First-principles data

Within r2SCAN+rVV10, Fm$\bar{3}$m Al(110) on a Pm$\bar{3}$m Ti$_3$AlC(110) substrate, coincidence cell 4 is found to have a work of separation of 3.82 J/m^2, a shortest nearest-neighbor distance across the interface of 2.57 Å and a Φ(Al) − Φ(Ti$_3$AlC) of 0.585 eV.

MoSe$_2$ monolayer supported on Tl(10$\bar{1}$0) was studied in r2SCAN+rVV10, where its unrelaxed interfacial cleavage energy equals 0.417 J/m^2, its interfacial spacing equals 3.03 Å, its contact work function equals 3.67 eV and its change in vacuum level upon adsorption of the 2D material equals 0.555 eV.

orthorhombic Fe$_2$Pt in Cmmm (using the Fe$_2$Co cell parameters) was studied in DFT (PBEsol), where its lowest Γ-point phonon frequency excluding acoustic modes (imaginary reported as negative) equals -63.70 1/cm.

D03 Mn$_3$Ga was studied in HSE12s (remark: not the ground state; doubtful), where its lowest Γ-point phonon frequency excluding acoustic modes (imaginary reported as negative) equals 139.1 1/cm.

the Ir(111)–corundum-type In$_2$O$_3$(01$\bar{1}$2) interface was studied in r2SCAN+rVV10 with HSE06 band edges, where its n-type Schottky barrier equals 0.15 eV.

Ba3Ga2O6 in I4/mmm was studied in r2SCAN meta-GGA, where its stiffness coefficient c$_{11}$ equals 157 GPa, its stiffness coefficient c$_{12}$ equals 118 GPa, its stiffness coefficient c$_{13}$ equals 59.4 GPa, its stiffness coefficient c$_{33}$ equals 182 GPa, its stiffness coefficient c$_{44}$ equals 45.7 GPa and its stiffness coefficient c$_{66}$ equals 104 GPa.

K2TaSbO6 in Fm-3m (temperature: 300) was studied in r2SCAN meta-GGA, where its LTC in the direction of easiest heat flow at 300 K from the phonon Boltzmann equation at the r2SCAN level equals 18.95 W m-1 K-1, its κ$_L$ (avg., isotopically pure, 300 K, r2SCAN-BTE) equals 19.25 W m-1 K-1, its Γ$_{4ph}$/Γ$_{total}$ of heat-carrying phonons at 300 K (r2SCAN, BTE) equals 7.7 %, its κ-weighted median phonon MFP (r2SCAN, BTE, 300 K) equals 43.2 nm, its r2SCAN phonon thermal conductivity in the a direction at 300 K from Boltzmann transport theory equals 18.95 W m-1 K-1 and its κ$_L$ along b at 300 K (r2SCAN, phonon BTE) equals 18.95 W m-1 K-1.

hexagonal TlPuS$_2$ in P6$_3$/mmc was studied in r2SCAN+rVV10, where its Pu spin moment magnitude (with SOC) equals 4.54 μB.

The (100) surface of Co2VSn in Fm-3m (ending in 2 Co over VSn and, on the other side, ending in VSn over 2 Co) was studied in r2SCAN meta-GGA, where its γ$_{avg}$ equals 2.16 J/m^2 and its average tensile surface stress (τ$_{11}$ + τ$_{22}$)/2 equals 2.3 N/m.

The (110) facet of orthorhombic MgHg$_3$Te$_4$ in Pmn2$_1$ (top layer MgTe, then HgTe) was studied in r2SCAN+rVV10, where its surface energy σ equals 0.3 J/m^2.

orthorhombic SmEuCuS$_3$ in Pnma was studied in HSE06 hybrid DFT (remark: 4f levels left out), where its calculated minimum direct band gap equals 1.38 eV.

Within r2SCAN meta-GGA, orthorhombic HfTi$_2$Ge in Cmcm is found to have a Hf-site V$_{zz}$ of -14.5 ×10²¹ V/m², a quadrupole asymmetry parameter for hafnium of 0.04, a Hf quadrupolar coupling constant C$_Q$ (absolute value) of 1180 MHz, a highest Hf NQR frequency of 253 MHz, a Ge-site V$_{zz}$ of -1.28 ×10²¹ V/m² and a quadrupole asymmetry parameter for germanium of 0.36.

The (11$\bar{2}$0) facet of trigonal Ga$_2$BP$_3$ in P3m1 (slab thickness = 7.3 Å) was studied in r2SCAN+D3(BJ)-ATM, where its surface energy σ equals 0.8 J/m^2.

Within HSE06 hybrid DFT, interstitial O in tetragonal strontium zirconium trioxide in I4/mcm (remark: further charges may be stable; The perfect crystal gains by a distortion that a defect or a carrier set off in another calculation, so it is probably unstable at 0 K, and these numbers are for the undistorted form) is found to have a transition level ε(0/2+) measured from the VBM of 0.55 eV, a transition level ε(0/2+) measured down from the CBM of 4.67 eV, a transition level ε(2-/0) measured from the VBM of 2.50 eV and a transition level ε(2-/0) measured down from the CBM of 2.72 eV.

monoclinic Ba$_3$B$_6$O$_{11}$(OH)$_2$ in Pc was studied in r2SCAN meta-GGA, where its maximum thickness-shear electromechanical coupling coefficient k² equals 1.5 %, its thin-film piezo coefficient e31f (max.) equals 0.23 C m⁻² and its largest energy harvesting figure of merit e$_{31}$,f²/ε equals 0.59 GPa.

tetragonal CrRh$_4$CuGa$_2$ in P4/mmm was studied in r2SCAN meta-GGA, where its E$_f$ equals -0.5 eV/atom.